compound & symmetry & case & method & free-carrier plasma frequency ωp [eV] \\
\hline
barium iridium silicide BaIr2Si2 & I4/mmm & wavelength: 633, thickness: 10 & r2SCAN, from the optical spectrum & 3.37 \\
PdTe5 & P-3m1 & wavelength: 532, thickness: 10 & PBEsol, from the optical spectrum & 5.04 \\
Hg2Cd intermetallic & I4/mmm & wavelength: 633, thickness: 10 & r2SCAN, from the optical spectrum & 7.50 \\
nickel palladium arsenide NiPdAs & P-62m & - & r2SCAN, from the optical spectrum & 4.00 \\
lithium aluminum germanide Li3AlGe & R3m & wavelength: 200, thickness: 10 & r2SCAN, from the optical spectrum & 3.51 \\
tantalum rhenium phosphide TaReP & Pnma & wavelength: 633, thickness: 10 & PBEsol, from the optical spectrum & 3.56 \\
yttrium telluride YTe5 & P4/nmm & - & r2SCAN+rVV10, from the optical spectrum & 6.97 \\
Li2Mg2Hg5Cd intermetallic & P4/mmm & - & r2SCAN, from the optical spectrum & 7.54 \\
barium platinum phosphide BaPtP & P-6m2 & wavelength: 633, thickness: 10 & PBEsol, from the optical spectrum & 4.57 \\
potassium sodium magnesium antimonide KNa2Mg2Sb4 & P4/nmm & - & r2SCAN, from the optical spectrum & 4.66 \\
HfIrSn4 intermetallic & P4/nbm & - & r2SCAN, from the optical spectrum & 3.47 \\
SrMgHg2 & Fm-3m & - & r2SCAN, from the optical spectrum & 6.46 \\